Calculations on monoclinic Nb2Sn2O7 (#12) with r2SCAN meta-GGA yield a unit cell volume of 313.6 Å³ and a number of formula units Z of 2. With r2SCAN+rVV10, we obtain for rhombohedral Al3Sb4 (#160) a unit cell volume (hexagonal axes) of 1238 Å³ and a number of formula units Z of 6. With r2SCAN meta-GGA, we obtain for cubic Nb4Ti4Pb3Ba4O24 (#215) a unit cell volume of 514.0 Å³ and a number of atoms in the cell of 39. Calculations on KAu (Fm-3m) with HSE06 hybrid DFT yield a unit cell volume of 319.9 Å³ and a number of formula units Z of 4. With r2SCAN meta-GGA, we obtain for KLiZn3O4 (Cm) a unit cell volume (Z = 2) of 220.3 Å³. Calculations on rhombohedral Bi4Ag4Se7S (#160) with PET-OMat-S (machine-learned potential) yield a unit cell volume (hexagonal axes) of 1196 Å³ and a number of formula units Z of 3. Calculations on trigonal ZnMg5STe5 (#156) with r2SCAN meta-GGA yield a unit cell volume (12 atoms) of 371.0 Å³ and a volume per atom of 30.91 Å³. With r2SCAN meta-GGA, we obtain for tetragonal FeTi5Sb2 (#140) a unit cell volume of 556.2 Å³ and a number of atoms in the cell of 32. With HSE06 hybrid DFT, we obtain for tetragonal NbSiP (#129) a unit cell volume of 89.58 Å³ and a number of atoms in the cell of 6. Calculations on tetragonal PbCaBa (#129) with rev-vdW-DF2 yield a unit cell volume of 245.1 Å³ and a number of atoms in the cell of 6. Calculations on monoclinic InNaK2Cl6 (#14) with r2SCAN+rVV10 yield a unit cell volume of 524.6 Å³, a number of atoms in the cell of 20 and a volume per atom of 26.23 Å³. With EAM (force field), we obtain for orthorhombic Cu3Ni (#65) a unit cell volume (Z = 2) of 93.48 Å³. Calculations on tetragonal MnBaSb2 (#139) with r2SCAN+rVV10 yield a unit cell volume (Z = 4) of 485.6 Å³ and a volume per atom of 30.35 Å³. Calculations on monoclinic PtZrGe4 (#10) with r2SCAN meta-GGA (remark: doubtful: it relaxed to a cell whose proportions differ from the given one's by over 8%) yield a unit cell volume (6 atoms) of 114.6 Å³. With rigid-ion Morse (force field), we obtain for ZrGeSiO6 (P2) a unit cell volume (Z = 1) of 170.7 Å³ and a volume per atom of 18.96 Å³. Calculations on orthorhombic BiCaO2Cl (#63) with PET-MAD-S 1.6 (machine-learned potential) yield a unit cell volume (Z = 4) of 373.7 Å³.